{"compound": "amorphous Ge31Te37Se32", "method": "r2SCAN+rVV10", "remark": "a learned potential made the glass", "vibrational specific heat (harmonic, T = 100 K) [kJ/(kg K)]": 0.193, "vibrational specific heat (harmonic, T = 150 K) [kJ/(kg K)]": 0.224, "vibrational specific heat (harmonic, T = 200 K) [kJ/(kg K)]": 0.239, "vibrational specific heat (harmonic, T = 250 K) [kJ/(kg K)]": 0.247, "vibrational specific heat (harmonic, T = 300 K) [kJ/(kg K)]": 0.251, "vibrational specific heat (harmonic, T = 400 K) [kJ/(kg K)]": 0.256}
{"compound": "amorphous Co70Hf15Si15", "method": "r2SCAN", "remark": "a learned potential made the glass", "vibrational specific heat (harmonic, T = 500 K) [kJ/(kg K)]": 0.334, "vibrational specific heat (harmonic, T = 600 K) [kJ/(kg K)]": 0.337}
{"compound": "melt-quenched amorphous Se43Ge38In19", "method": "r2SCAN+rVV10", "remark": "a learned potential made the glass", "vibrational specific heat (harmonic, T = 500 K) [kJ/(kg K)]": 0.294, "vibrational specific heat (harmonic, T = 600 K) [kJ/(kg K)]": 0.296}
{"compound": "a-Co62P24Si14", "method": "r2SCAN", "remark": "a learned potential made the glass", "vibrational specific heat (harmonic, T = 100 K) [kJ/(kg K)]": 0.229, "vibrational specific heat (harmonic, T = 150 K) [kJ/(kg K)]": 0.332, "vibrational specific heat (harmonic, T = 200 K) [kJ/(kg K)]": 0.394, "vibrational specific heat (harmonic, T = 250 K) [kJ/(kg K)]": 0.432, "vibrational specific heat (harmonic, T = 300 K) [kJ/(kg K)]": 0.455, "vibrational specific heat (harmonic, T = 400 K) [kJ/(kg K)]": 0.482}